r2SCAN+rVV10 run on a-Hf0.9Al0.1O0.78N0.78 (remark: a learned potential made the glass) finished: vibrational entropy at 300 K = 2.43 k_B per atom, E_ZPE = 69.6 meV per atom
r2SCAN+rVV10 run on a-Si0.54B0.46O1.517N0.169 (remark: a learned potential made the glass) finished: vibrational entropy at 300 K = 1.62 k_B per atom, E_ZPE = 116 meV per atom
r2SCAN+rVV10 run on amorphous Sn41Zn39Ga20 oxide (remark: a learned potential made the glass) finished: vibrational entropy at 300 K = 2.51 k_B per atom, E_ZPE = 65.7 meV per atom
r2SCAN+rVV10 run on a-Si34B44C22 (at.%, 2.098 g/cc) (remark: a learned potential made the glass; the alloy has partly unmixed) finished: vibrational entropy at 300 K = 1.46 k_B per atom, E_ZPE = 96.9 meV per atom